Calculated properties

NiTa2O6 (nickel tantalate) (P4_2/mnm) by PET-OMat-S (machine-learned potential) -> unit cell volume (Z = 2) 209.9 Å³
rock-salt ZrN (Fm-3m) by DFT-PBE -> unit cell volume 98.11 Å³, number of formula units Z 4, volume per atom 12.26 Å³
GeSi3 (I-42d) by DFT-r2SCAN -> unit cell volume 331.5 Å³, number of formula units Z 4
Ba2CN2BrI (Cm) by SOGGA -> unit cell volume 381.4 Å³, number of atoms in the cell 14, volume per atom 27.24 Å³
Cu7Rh (Fm-3m) by DFT-r2SCAN -> unit cell volume (Z = 4) 378.2 Å³
Al8CuAg6Pt (Pmmm) by EAM (force field) (remark: doubtful: it relaxed to a cell whose proportions differ from the given one's by over 8%) -> unit cell volume 260.0 Å³, number of atoms in the cell 16
Ru2Si3 (ruthenium sesquisilicide) (P-3m1) by HSEsol -> unit cell volume (5 atoms) 67.84 Å³, volume per atom 13.57 Å³
Pb2SiO4 (R3) by DFT-r2SCAN -> unit cell volume (hexagonal axes, Z = 3) 395.4 Å³, volume per atom 18.83 Å³